* SrTiSi₃O₉ (P6̄c2): r²SCAN K/μ 2.00, P-wave velocity VP 7.79 km/s, sound velocity vT (shear mode) 4.26 km/s, average acoustic velocity 4.75 km/s, Debye temperature 604 K, κ_min 1.7 W m-1 K-1
* Y₃Al₃Sn₂ (Cmcm): r²SCAN (remark: metallic, and in good metals electrons carry most of the heat) K/μ 1.67, P-wave velocity VP 4.99 km/s, sound velocity vT (shear mode) 2.88 km/s, average acoustic velocity 3.20 km/s, Debye temperature 332 K, κ_min 0.73 W m-1 K-1
* MgScVS₄ (Imma): r²SCAN K/μ 2.76, P-wave velocity VP 6.37 km/s, sound velocity vT (shear mode) 3.15 km/s, average acoustic velocity 3.54 km/s, Debye temperature 385 K, κ_min 0.94 W m-1 K-1
* Pd₄Cu₂Ag (R3̄m): r²SCAN (remark: metallic, and in good metals electrons carry most of the heat) K/μ 3.21, P-wave velocity VP 4.61 km/s, sound velocity vT (shear mode) 2.16 km/s, average acoustic velocity 2.43 km/s, Debye temperature 298 K, κ_min 0.84 W m-1 K-1
* La₃Cu₄P₄F₂ (I4/mmm): r²SCAN (remark: metallic, and in good metals electrons carry most of the heat) K/μ 2.09, P-wave velocity VP 5.27 km/s, sound velocity vT (shear mode) 2.85 km/s, average acoustic velocity 3.18 km/s, Debye temperature 370 K, κ_min 0.93 W m-1 K-1
* BaSrCu₂ (P6̄m2): r2SCAN+rVV10 (remark: metallic, and in good metals electrons carry most of the heat) K/μ 2.37, P-wave velocity VP 2.78 km/s, sound velocity vT (shear mode) 1.45 km/s, average acoustic velocity 1.62 km/s, Debye temperature 151 K, κ_min 0.31 W m-1 K-1
* SrAu₄Ga₈Si (P4mm): r²SCAN (remark: metallic, and in good metals electrons carry most of the heat) K/μ 3.78, P-wave velocity VP 3.56 km/s, sound velocity vT (shear mode) 1.57 km/s, average acoustic velocity 1.77 km/s, Debye temperature 197 K, κ_min 0.52 W m-1 K-1
* La4Sn2Bi (I-42d): r²SCAN (remark: metallic, and in good metals electrons carry most of the heat) K/μ 1.92, P-wave velocity VP 3.49 km/s, sound velocity vT (shear mode) 1.94 km/s, average acoustic velocity 2.16 km/s, Debye temperature 198 K, κ_min 0.39 W m-1 K-1
* Ca₃Ir₂Ga₃ (Pnma): r²SCAN (remark: metallic, and in good metals electrons carry most of the heat) K/μ 2.81, P-wave velocity VP 4.00 km/s, sound velocity vT (shear mode) 1.97 km/s, average acoustic velocity 2.21 km/s, Debye temperature 236 K, κ_min 0.57 W m-1 K-1
* Y₆Mg₂₃C (Fm3̄m): r²SCAN (remark: metallic, and in good metals electrons carry most of the heat) K/μ 1.67, P-wave velocity VP 5.54 km/s, sound velocity vT (shear mode) 3.20 km/s, average acoustic velocity 3.55 km/s, Debye temperature 367 K, κ_min 0.80 W m-1 K-1
* LaCoGa₆ (P4/mmm): r²SCAN (remark: metallic, and in good metals electrons carry most of the heat) K/μ 2.13, P-wave velocity VP 4.59 km/s, sound velocity vT (shear mode) 2.46 km/s, average acoustic velocity 2.75 km/s, Debye temperature 313 K, κ_min 0.77 W m-1 K-1
* SrPt₃In₃ (Pmmn): r²SCAN (remark: metallic, and in good metals electrons carry most of the heat) K/μ 4.27, P-wave velocity VP 3.49 km/s, sound velocity vT (shear mode) 1.47 km/s, average acoustic velocity 1.67 km/s, Debye temperature 178 K, κ_min 0.46 W m-1 K-1
* Mn₃Sc₃S₈ (C2/m): r²SCAN K/μ 2.66, P-wave velocity VP 5.95 km/s, sound velocity vT (shear mode) 2.98 km/s, average acoustic velocity 3.34 km/s, Debye temperature 362 K, κ_min 0.88 W m-1 K-1
* γ-MgH₂: r²SCAN K/μ 1.40, P-wave velocity VP 8.22 km/s, sound velocity vT (shear mode) 4.97 km/s, average acoustic velocity 5.50 km/s, Debye temperature 763 K, κ_min 2.2 W m-1 K-1
* CuC₁₀N₃H₉Cl₂ (C2): r2SCAN+rVV10 K/μ 2.15, P-wave velocity VP 3.56 km/s, sound velocity vT (shear mode) 1.91 km/s, average acoustic velocity 2.13 km/s, Debye temperature 288 K, κ_min 0.85 W m-1 K-1
* CaCr₂As₂ (I4/mmm): r²SCAN (remark: metallic, and in good metals electrons carry most of the heat) K/μ 2.62, P-wave velocity VP 4.32 km/s, sound velocity vT (shear mode) 2.17 km/s, average acoustic velocity 2.44 km/s, Debye temperature 270 K, κ_min 0.67 W m-1 K-1
* Tl₂ZnSnTe₄ (I4̄2m): r2SCAN+rVV10 K/μ 1.75, P-wave velocity VP 2.61 km/s, sound velocity vT (shear mode) 1.49 km/s, average acoustic velocity 1.65 km/s, Debye temperature 156 K, κ_min 0.31 W m-1 K-1
* EuGa₂Te₄ (Cccm): r2SCAN+rVV10 K/μ 1.54, P-wave velocity VP 3.07 km/s, sound velocity vT (shear mode) 1.81 km/s, average acoustic velocity 2.00 km/s, Debye temperature 188 K, κ_min 0.37 W m-1 K-1
* NaCl-type SrSe: r2SCAN+rVV10 K/μ 1.51, P-wave velocity VP 4.40 km/s, sound velocity vT (shear mode) 2.61 km/s, average acoustic velocity 2.89 km/s, Debye temperature 275 K, κ_min 0.55 W m-1 K-1
* LaMgPd₄In₂ (R3̄m): r²SCAN (remark: metallic, and in good metals electrons carry most of the heat) K/μ 3.82, P-wave velocity VP 3.86 km/s, sound velocity vT (shear mode) 1.70 km/s, average acoustic velocity 1.92 km/s, Debye temperature 212 K, κ_min 0.56 W m-1 K-1
* CaY₂O₄ (Cmcm): r²SCAN K/μ 2.47, P-wave velocity VP 6.49 km/s, sound velocity vT (shear mode) 3.33 km/s, average acoustic velocity 3.73 km/s, Debye temperature 459 K, κ_min 1.3 W m-1 K-1
* CaSnF₆ (R3̄): r²SCAN K/μ 0.52, P-wave velocity VP 2.72 km/s, sound velocity vT (shear mode) 2.00 km/s, average acoustic velocity 2.15 km/s, Debye temperature 249 K, κ_min 0.56 W m-1 K-1
* KFeCl₃ (Pnma): r2SCAN+U K/μ 1.83, P-wave velocity VP 3.98 km/s, sound velocity vT (shear mode) 2.24 km/s, average acoustic velocity 2.49 km/s, Debye temperature 257 K, κ_min 0.57 W m-1 K-1
* YAgOS (Pcca): r²SCAN K/μ 2.55, P-wave velocity VP 4.61 km/s, sound velocity vT (shear mode) 2.34 km/s, average acoustic velocity 2.62 km/s, Debye temperature 302 K, κ_min 0.77 W m-1 K-1
* ZnO (R3m): r²SCAN K/μ 3.59, P-wave velocity VP 6.00 km/s, sound velocity vT (shear mode) 2.70 km/s, average acoustic velocity 3.05 km/s, Debye temperature 398 K, κ_min 1.2 W m-1 K-1 [experiment: ZnO (P63mc): longitudinal speed of sound 6350 m/s; ZnO (zincite, P63mc): transverse speed of sound 2.95 km/s, Debye temperature 410 K (from elastic constants)]
* LaMg₂Cu (Cmcm): r²SCAN (remark: metallic, and in good metals electrons carry most of the heat) K/μ 1.78, P-wave velocity VP 4.37 km/s, sound velocity vT (shear mode) 2.48 km/s, average acoustic velocity 2.76 km/s, Debye temperature 287 K, κ_min 0.63 W m-1 K-1
* Nb₃V₃B₄ (Amm2): r²SCAN (remark: metallic, and in good metals electrons carry most of the heat) K/μ 1.34, P-wave velocity VP 8.56 km/s, sound velocity vT (shear mode) 5.24 km/s, average acoustic velocity 5.79 km/s, Debye temperature 768 K, κ_min 2.1 W m-1 K-1
* BeCdSn₂P₄ (I4̄): r²SCAN K/μ 1.74, P-wave velocity VP 5.33 km/s, sound velocity vT (shear mode) 3.04 km/s, average acoustic velocity 3.38 km/s, Debye temperature 356 K, κ_min 0.80 W m-1 K-1
* Y₃Pt₂Si₂ (Cmcm): r²SCAN (remark: metallic, and in good metals electrons carry most of the heat) K/μ 1.97, P-wave velocity VP 4.85 km/s, sound velocity vT (shear mode) 2.67 km/s, average acoustic velocity 2.97 km/s, Debye temperature 324 K, κ_min 0.76 W m-1 K-1
* HfCo₂SiB (I4mm): r²SCAN (remark: metallic, and in good metals electrons carry most of the heat) K/μ 1.59, P-wave velocity VP 6.60 km/s, sound velocity vT (shear mode) 3.86 km/s, average acoustic velocity 4.28 km/s, Debye temperature 565 K, κ_min 1.6 W m-1 K-1
* Sc₄PdAgGa₂ (R3̄m): r²SCAN (remark: metallic, and in good metals electrons carry most of the heat) K/μ 2.95, P-wave velocity VP 4.86 km/s, sound velocity vT (shear mode) 2.35 km/s, average acoustic velocity 2.64 km/s, Debye temperature 295 K, κ_min 0.75 W m-1 K-1
* Ti₄FeZn₃ (P4/mmm): r²SCAN (remark: metallic, and in good metals electrons carry most of the heat) K/μ 2.06, P-wave velocity VP 5.71 km/s, sound velocity vT (shear mode) 3.10 km/s, average acoustic velocity 3.46 km/s, Debye temperature 418 K, κ_min 1.1 W m-1 K-1